DFT results

formula	functional	Schottky barrier to the conduction band [eV]
MgO (110)/Pd (111) interface	r2SCAN+rVV10 with HSE06 band edges	3.53